{"compound": "gray As", "system": "under uniaxial strain of +2% in the [1-100] direction, other dimensions fixed", "method": "DFT (LDA)", "energy relative to the unstrained cell [meV/atom]": 3.541, "uniaxial stress, positive in tension [GPa]": 3.014}